First-principles data

At the DFT-PBEsol level, HfMoO$_4$ (space group C2/m, monoclinic) shows a net moment per formula unit of 0.00 μB. According to DFT-r2SCAN, LuMnSn$_2$ (space group C2/m, monoclinic) has a magnetic moment of 0.00 μB/formula unit. According to r2SCAN+rVV10, BaGa(BO$_3$)F$_2$ (space group P6$_3$/m, hexagonal) has a net magnetic moment of 0.00 μB/formula unit. At the DFT-PBE level, AsVO$_4$ (space group Cmcm, orthorhombic) (remark: other calculations of this phase find no net moment) shows a net magnetic moment of 2.00 μB/formula unit. According to optB86b-vdW, RhOBr (space group Pmmn, orthorhombic) has a total magnetic moment per formula unit of 0.00 μB. According to N12, InSnCrCl6 (space group P3) (remark: another spin order may be lower) has a net moment of 3.00 μB/formula unit. According to DFT-r2SCAN, Ir$_{10}$Cu$_2$Au$_{16}$Be$_{12}$Cd$_2$Al$_3$ (space group C2/m, monoclinic) has a total spin moment per formula unit of 0.00 μB. At the HISS level, ScFe4P2 (space group P42/mnm) shows a total magnetic moment per formula unit of 10.42 μB. According to DFT-r2SCAN, thulium oxyselenide (space group P-3m1, trigonal) (remark: 4f moments left out) has a magnetic moment of 0.00 μB/formula unit. At the r2SCAN+D4 level, tellurium chloride pentafluoride (space group Pmn2$_1$, orthorhombic) shows a magnetic moment per formula unit of 0.00 μB. At the r2SCAN+U level, BaV3O8 (space group P21/m) shows a magnetic moment of 0.00 μB/formula unit. At the DFT-r2SCAN level, Hf3GaC (space group Cmcm) shows a magnetic moment of 0.00 μB per formula unit. At the DFT-PBE level, LaNi$_2$Cd$_4$ (space group P4$_2$/mnm, tetragonal) shows a magnetic moment of 0.00 μB per formula unit. At the DFT-r2SCAN level, CaMgRu$_2$O$_6$ (space group P312, trigonal) (remark: not the ground state) shows a total magnetic moment of 2.34 μB per formula unit. At the DFT-r2SCAN level, NbVO$_2$ (space group Cmmm, orthorhombic) shows a net moment of 0.00 μB/formula unit. According to DFT-r2SCAN, Mn$_3$Co (space group Immm, orthorhombic) (remark: the magnetic order is undecided) has a total magnetic moment of 0.00 μB per formula unit. According to r2SCAN+rVV10, Li$_2$Mo$_3$S$_4$ (space group P1, triclinic) has a net magnetic moment of 0.00 μB/formula unit. At the DFT-PBEsol level, Co$_2$AgAl$_2$ (space group I4/mmm, tetragonal) (remark: another spin order may be lower) shows a net magnetic moment of 2.28 μB/formula unit. According to vdW-DF-cx, TiCoCu (space group I4mm, tetragonal) has a total spin moment of 0.26 μB per formula unit. At the DFT-PBE level, CsTiSSe (space group Pmm2) (remark: another spin order may be lower) shows a total magnetic moment of 1.00 μB per formula unit. At the r2SCAN+rVV10 level, C$_2$ON$_2$ (space group Cm, monoclinic) shows a total magnetic moment of 0.00 μB per formula unit. According to r2SCAN+rVV10, Cs$_2$NpBr$_6$ (space group Fm-3m, cubic) has a magnetic moment of 0.00 μB per formula unit. According to DFT-r2SCAN, Sr$_2$HfZn (space group P4/nmm, tetragonal) (remark: the magnetic order is undecided) has a net magnetic moment of 0.1 μB per formula unit. According to r2SCAN+U, Ca$_7$BeMn$_8$Te$_8$O$_{48}$ (space group P1, triclinic) (remark: the magnetic order is undecided) has a net moment of 12.00 μB/formula unit. According to r2SCAN+rVV10, Sc$_5$Pb$_3$ (space group P6$_3$/mcm, hexagonal) has a magnetic moment of 0.00 μB per formula unit. At the DFT-r2SCAN level, type-I clathrate Ba$_4$Ag$_3$Si$_{20}$ shows a total magnetic moment of 0.00 μB/formula unit. According to PW91, NbV2MoS6 (space group R3) (remark: another spin order may be lower) has a total magnetic moment of 0.91 μB per formula unit. At the r2SCAN+D4 level, metaarsenous acid (space group Pca2$_1$, orthorhombic) shows a net magnetic moment of 0.00 μB per formula unit. According to r2SCAN+rVV10, Ba$_2$GeP$_2$N$_6$ (space group C222$_1$, orthorhombic) has a magnetic moment of 0.00 μB/formula unit. According to DFT-r2SCAN, VCuZn2Ga2 (space group C2/m) has a magnetic moment of 2.26 μB/formula unit. According to DFT-r2SCAN, Cu3PSe4 (space group Pmn21) has a magnetic moment per formula unit of 0.00 μB. At the r2SCAN0 level, sodium holmium fluoride (space group I4/mcm, tetragonal) (remark: 4f moments left out) shows a net magnetic moment of 0.00 μB per formula unit.